Calculated properties

Compound; Symmetry; experiment; Theory; Result
SC16 GaAs; -; GaAs (F-43m): cohesive energy 3.26 eV per atom, density 5.34 g/cm³ (single crystal); r2SCAN; "E_above_hull 164 meV per atom; cohesive energy (E_coh) 3.14 eV atom⁻¹; N(E_F) 0.002 per eV per atom; Sommerfeld constant without mass enhancement 0.010 mJ/(mol K²); density ρ 5.70 g/cm3"
hexagonal GaIrMn; P-62m, #189; -; r2SCAN; "E_above_hull 0.0 meV per atom; cohesive energy (E_coh) 4.90 eV atom⁻¹; N(E_F) 0.40 per eV per atom; Sommerfeld constant without mass enhancement 2.82 mJ/(mol K²); density ρ 12.08 g/cm3; energy of formation including the spin-orbit interaction -0.493 eV atom⁻¹"
rhombohedral V4AgTe8; R-3m, #166; -; r2SCAN+rVV10; "E_above_hull 123 meV per atom; cohesive energy (E_coh) 3.68 eV atom⁻¹; N(E_F) 0.36 per eV per atom; Sommerfeld constant without mass enhancement 10.9 mJ/(mol K²); density ρ 6.40 g/cm3; energy of formation including the spin-orbit interaction -0.377 eV atom⁻¹"
Y2Zn12Ga5; R-3m; -; r2SCAN; "E_above_hull 79 meV per atom; cohesive energy (E_coh) 2.31 eV atom⁻¹; N(E_F) 0.23 per eV per atom; Sommerfeld constant without mass enhancement 10.5 mJ/(mol K²); density ρ 7.02 g/cm3"
orthorhombic AgRhCa3; Fmmm, #69; -; r2SCAN; "E_above_hull 26 meV per atom; cohesive energy (E_coh) 3.22 eV atom⁻¹; N(E_F) 0.48 per eV per atom; Sommerfeld constant without mass enhancement 5.70 mJ/(mol K²); density ρ 4.25 g/cm3"
tetragonal RuMn3Hf4; P4/mmm, #123; -; r2SCAN; "E_above_hull 101 meV per atom; cohesive energy (E_coh) 5.40 eV atom⁻¹; N(E_F) 0.61 per eV per atom; Sommerfeld constant without mass enhancement 11.44 mJ/(mol K²); density ρ 12.37 g/cm3; energy of formation including the spin-orbit interaction -0.235 eV atom⁻¹"
LaCo4Ge2; P42/mnm; -; r2SCAN; "E_above_hull 180 meV per atom; cohesive energy (E_coh) 4.57 eV atom⁻¹; N(E_F) 0.61 per eV per atom; Sommerfeld constant without mass enhancement 10.08 mJ/(mol K²); density ρ 8.03 g/cm3"
Sc3Zr2Ag; P4/mmm; -; r2SCAN; "E_above_hull 44 meV per atom; cohesive energy (E_coh) 4.45 eV atom⁻¹; N(E_F) 1.10 per eV per atom; Sommerfeld constant without mass enhancement 15.48 mJ/(mol K²); density ρ 5.23 g/cm3"
tetragonal ZnPt9Y2; P4/mmm, #123; -; r2SCAN; "E_above_hull 9 meV per atom; cohesive energy (E_coh) 5.89 eV atom⁻¹; N(E_F) 0.72 per eV per atom; Sommerfeld constant without mass enhancement 20.5 mJ/(mol K²); density ρ 16.87 g/cm3; energy of formation including the spin-orbit interaction -0.780 eV atom⁻¹"
HfZrS; C2/m; -; r2SCAN; "E_above_hull 48 meV per atom; cohesive energy (E_coh) 6.19 eV atom⁻¹; N(E_F) 0.27 per eV per atom; Sommerfeld constant without mass enhancement 1.95 mJ/(mol K²); density ρ 8.43 g/cm3; energy of formation including the spin-orbit interaction -1.191 eV atom⁻¹"
monoclinic SnGaPt6Ba2; C2/m, #12; -; r2SCAN; "E_above_hull 55 meV per atom; cohesive energy (E_coh) 5.18 eV atom⁻¹; N(E_F) 0.32 per eV per atom; Sommerfeld constant without mass enhancement 7.6 mJ/(mol K²); density ρ 11.79 g/cm3; energy of formation including the spin-orbit interaction -0.707 eV atom⁻¹"
orthorhombic GaMg14Y; Amm2, #38; -; r2SCAN; "E_above_hull 70 meV per atom; cohesive energy (E_coh) 1.97 eV atom⁻¹; N(E_F) 0.40 per eV per atom; Sommerfeld constant without mass enhancement 14.9 mJ/(mol K²); density ρ 2.28 g/cm3"
hexagonal Ni12Pr2As7; P-6, #174; -; r2SCAN; "E_above_hull 14 meV per atom; N(E_F) 0.46 per eV per atom; Sommerfeld constant without mass enhancement 22.9 mJ/(mol K²); density ρ 8.53 g/cm3"
tetragonal SnGaRh2Sr; P4/nmm, #129; -; r2SCAN; "E_above_hull 19 meV per atom; cohesive energy (E_coh) 4.46 eV atom⁻¹; N(E_F) 0.45 per eV per atom; Sommerfeld constant without mass enhancement 5.35 mJ/(mol K²); density ρ 7.76 g/cm3; energy of formation including the spin-orbit interaction -0.704 eV atom⁻¹"
trigonal CuNi3Sr2Ge2; P3m1, #156; -; r2SCAN; "E_above_hull 32 meV per atom; cohesive energy (E_coh) 4.04 eV atom⁻¹; N(E_F) 0.49 per eV per atom; Sommerfeld constant without mass enhancement 9.28 mJ/(mol K²); density ρ 6.02 g/cm3"
orthorhombic CuSr2S3; Immm, #71; -; r2SCAN; "E_above_hull 83 meV per atom; cohesive energy (E_coh) 4.38 eV atom⁻¹; N(E_F) 0.11 per eV per atom; Sommerfeld constant without mass enhancement 1.56 mJ/(mol K²); density ρ 3.92 g/cm3"